DFT results

Within r²SCAN, TeSeO₆ [Pnn2] is found to have a directional harmonic mean hole mass ⟨1/mh*⟩⁻¹ of 2.310 mₑ, a maximum zone-centre phonon frequency ω_max of the modelled cell of 787.9 1/cm and a mixing energy relative to TeO₃ and SeO₃ in the Pnna structure of 6.094 meV/atom.
ZrGeSi₂O₈ [P3] was studied in optB88-vdW, where its directional harmonic mean hole mass ⟨1/mh*⟩⁻¹ equals 2.479 mₑ.
PbB2HfO6 [R-3] was studied in r²SCAN, where its directional harmonic mean hole mass ⟨1/mh*⟩⁻¹ equals 1.818 mₑ, its isotropic shear modulus μ (Hill approximation) equals 50.53 GPa, its aggregate Young's modulus Y (VRH) equals 132.7 GPa, its single-crystal elastic constant C11 equals 268.5 GPa and its single-crystal elastic constant C12 equals 90.72 GPa.
Within r²SCAN, Rb2SeF4Br2 [I4/mmm] (remark: doubtful) is found to have a directional harmonic mean hole mass ⟨1/mh*⟩⁻¹ of 0.729 mₑ.
Pb₂SnSTe₂ [P3m1] was studied in GGA-PBEsol (remark: doubtful: the gap is so narrow that the bands may be inverted), where its directional harmonic mean hole mass ⟨1/mh*⟩⁻¹ equals 0.080 mₑ.
Within r2SCAN+D3(BJ)-ATM, RbIF₆ [R3̄m] is found to have a directional harmonic mean hole mass ⟨1/mh*⟩⁻¹ of 3.430 mₑ.
Al₂SeS [Cm] was studied in r2SCAN+D3(BJ), where its directional harmonic mean hole mass ⟨1/mh*⟩⁻¹ equals 0.513 mₑ.
Within r2SCAN+rVV10, RbAuS₂ [P4/mbm] (remark: doubtful) is found to have a directional harmonic mean hole mass ⟨1/mh*⟩⁻¹ of 0.991 mₑ.
CsCN [Pmmn] was studied in r2SCAN-L (remark: doubtful), where its directional harmonic mean hole mass ⟨1/mh*⟩⁻¹ equals 2.429 mₑ.
C₁₈H₁₆Cl₂N₄O₂Se₂ [P1̄] was studied in rVV10, where its directional harmonic mean hole mass ⟨1/mh*⟩⁻¹ equals 4.765 mₑ, its isotropic shear modulus μ (Hill approximation) equals 7.00 GPa, its aggregate Young's modulus Y (VRH) equals 18.07 GPa and its Poisson's ratio from the Hill-averaged bulk and shear moduli equals 0.290.
MgZn₃Se₄ [P4̄3m] was studied in GGA-PBEsol, where its directional harmonic mean hole mass ⟨1/mh*⟩⁻¹ equals 0.275 mₑ, its isotropic shear modulus μ (Hill approximation) equals 23.64 GPa, its aggregate Young's modulus Y (VRH) equals 62.74 GPa, its single-crystal elastic constant C11 equals 79.98 GPa and its single-crystal elastic constant C12 equals 50.63 GPa.
Within GGA-PBEsol, Ga₃AlBN₅ [R3m] is found to have a directional harmonic mean hole mass ⟨1/mh*⟩⁻¹ of 0.562 mₑ, an isotropic shear modulus μ (Hill approximation) of 60.05 GPa, an aggregate Young's modulus Y (VRH) of 164.4 GPa, a single-crystal elastic constant C11 of 268.4 GPa and a single-crystal elastic constant C12 of 226.0 GPa.
Cs₂MgPbCl₆ [Fm3̄m] was studied in r²SCAN, where its directional harmonic mean hole mass ⟨1/mh*⟩⁻¹ equals 1.531 mₑ.
Within GGA-PBEsol, AlPTe₂Se₂ [P1] (remark: doubtful) is found to have a directional harmonic mean hole mass ⟨1/mh*⟩⁻¹ of 0.522 mₑ.
SrBiF₅ [C2/c] was studied in GGA-PBEsol, where its directional harmonic mean hole mass ⟨1/mh*⟩⁻¹ equals 2.187 mₑ.
Pb2SnTiO6 [Fm-3m] was studied in DFT-LDA, where its directional harmonic mean hole mass ⟨1/mh*⟩⁻¹ equals 0.782 mₑ.
CsCrTe2 [R3m] (+0.5% biaxial strain in the (0001) plane) was studied in GGA-PBEsol, where its directional harmonic mean hole mass ⟨1/mh*⟩⁻¹ equals 1.978 mₑ, its maximum site-projected spin moment equals 3.087 μ_B, its magnetocrystalline anisotropy energy E_MCA (positive favors an easy axis) equals 0.053 meV/atom, its uniaxial magnetocrystalline anisotropy constant Ku (positive for easy axis) equals 0.270 MJ/m³, its μ_orb of the most magnetic element equals 0.035 μ_B and its elastic strain energy equals 0.309 meV/atom.
C₃H₅ClN₂S [P2₁/c] was studied in OFR2 (remark: doubtful), where its directional harmonic mean hole mass ⟨1/mh*⟩⁻¹ equals 5.091 mₑ.
ScAl₄N₅ [I4̄m2] was studied in GGA-PBEsol (remark: doubtful), where its directional harmonic mean hole mass ⟨1/mh*⟩⁻¹ equals 1.303 mₑ.
TlRhF₆ [R3̄] was studied in HSE (remark: doubtful), where its directional harmonic mean hole mass ⟨1/mh*⟩⁻¹ equals 4.381 mₑ.
Within r²SCAN, MgGa2O4 [Cmce] (remark: doubtful) is found to have a directional harmonic mean hole mass ⟨1/mh*⟩⁻¹ of 1.865 mₑ.
Within BEEF-vdW, SrSnSe₂ [R3̄m] is found to have a directional harmonic mean hole mass ⟨1/mh*⟩⁻¹ of 0.352 mₑ, an isotropic shear modulus μ (Hill approximation) of 24.71 GPa, an aggregate Young's modulus Y (VRH) of 61.88 GPa, a single-crystal elastic constant C11 of 71.31 GPa and a single-crystal elastic constant C12 of 21.31 GPa.
Na₂InSbI₆ [R3] was studied in TASK, where its directional harmonic mean hole mass ⟨1/mh*⟩⁻¹ equals 0.369 mₑ.
Within vdW-DF2, LiZnH3 [R-3c] is found to have a directional harmonic mean hole mass ⟨1/mh*⟩⁻¹ of 2.051 mₑ, an isotropic shear modulus μ (Hill approximation) of 14.02 GPa, an aggregate Young's modulus Y (VRH) of 34.97 GPa, a maximum zone-centre phonon frequency ω_max of the modelled cell of 1633 1/cm, a Poisson's ratio from the Hill-averaged bulk and shear moduli of 0.247 and an isotropic aggregate VP of 4.213 km s⁻¹.